First-principles data

According to DFT-LDA, MnAlPb [I4mm] (remark: doubtful: it relaxed to a cell whose proportions differ from the given one's by over 8%; another spin order may be lower) has a magnetic moment of 3.34 μB per formula unit.

According to r2SCAN+U, Ca4V2O9 [P-1] has a magnetic moment of 0.00 μB per formula unit.

At the r2SCAN+rVV10 level, TlGdZnS3 [Cmcm] shows a magnetic moment of 0.00 μB per formula unit.

According to r2SCAN+rVV10, CsK4LiSb2 [P63/mmc] has a magnetic moment of 0.00 μB per formula unit.

At the r2SCAN meta-GGA level, Pd5B [Cmcm] shows a magnetic moment of 0.00 μB per formula unit.

According to DFT (PBE), L21 Ni2NbGa has a magnetic moment of 0.00 μB per formula unit.

According to HSE06 hybrid DFT, Mo4GaTe4Se4 [F-43m] has a magnetic moment of 1.00 μB per formula unit.

At the r2SCAN+rVV10 level, CoPtS2Br2 [R-3m] shows a magnetic moment of 0.00 μB per formula unit.

At the HSE06+D3 level, chalcopyrite cadmium silicon phosphide shows a magnetic moment of 0.00 μB per formula unit.

At the r2SCAN meta-GGA level, PdTh2O5 [C2/m] shows a magnetic moment of 0.00 μB per formula unit.

According to r2SCAN meta-GGA, rhombohedral perovskite cesium germanium bromide has a magnetic moment of 0.00 μB per formula unit.

At the r2SCAN meta-GGA level, SrIrP [P213] shows a magnetic moment of 0.00 μB per formula unit.

At the r2SCAN+rVV10 level, Sr3Po2Br2 [R-3m] shows a magnetic moment of 0.00 μB per formula unit.

At the r2SCAN meta-GGA level, Na2ZnSn5 [C2] shows a magnetic moment of 0.00 μB per formula unit.

According to DFT-LDA, AgCuF6 [R-3] has a magnetic moment of 0.00 μB per formula unit.

According to r2SCAN meta-GGA, Th2PtGe2 [P63mc] has a magnetic moment of 0.00 μB per formula unit.